First-principles data

Within GGA-PBEsol, GaBAs2 (space group R3m) (+3% uniaxial strain along [0001], other dimensions held) is found to have a mean distance to the nearest neighbour of 2.203 Å, a shortest distance from B to its first shell of neighbours of 2.100 Å and a longest distance from B to its first shell of neighbours of 2.234 Å.
Within GGA-PBEsol, CdHgSeTe (space group Pmm2) (fixed HgZnSeTe cell) is found to have a mean distance to the nearest neighbour of 2.604 Å and a mean distance from the Cd site to its 4 nearest neighbours of 2.630 Å.
C2GeSi (space group P-6m2) (strained +0.75% in shear between [11-20] and [0001]) was studied in PBE+D3(BJ), where its mean distance to the nearest neighbour equals 1.827 Å, its shortest distance from Si to its first shell of neighbours equals 1.827 Å and its longest distance from Si to its first shell of neighbours equals 1.827 Å.
The (110) surface of CdPdO2 (space group Pmna) (3.5 Å film) was studied in GGA-PBE, where its mean distance to the nearest neighbour equals 2.017 Å, its distance between the film's outermost nuclei equals 2.123 Å and its shortest distance between two atoms equals 1.980 Å.
hawleyite (cadmium sulfide) (under uniaxial strain of +3.6% in the [111] direction, other dimensions fixed) was studied in GGA-PBEsol, where its mean distance to the nearest neighbour equals 2.553 Å, its shortest distance from S to its first shell of neighbours equals 2.553 Å and its longest distance from S to its first shell of neighbours equals 2.569 Å.
The (11-20) facet of AlAs2Ga (space group P3m1) (4.0 Å slab) was studied in GGA-PBEsol, where its mean distance to the nearest neighbour equals 2.407 Å, its distance between the film's outermost nuclei equals 2.473 Å and its shortest distance between two atoms equals 2.406 Å.
KLiO6Ta2 (space group C2) (under biaxial strain of +2% in the (010) plane, other dimensions fixed) was studied in GGA-PBEsol, where its mean distance to the nearest neighbour equals 2.051 Å, its shortest distance from K to its first shell of neighbours equals 2.627 Å and its longest distance from K to its first shell of neighbours equals 3.276 Å.
Within rev-vdW-DF2, a free-standing 2D crystal of GeSSb2Te3 (space group R3m) (2 ML) is found to have a mean distance to the nearest neighbour of 2.891 Å, a height between the outermost atoms of 24.38 Å and a mean spacing of the layers of 13.51 Å.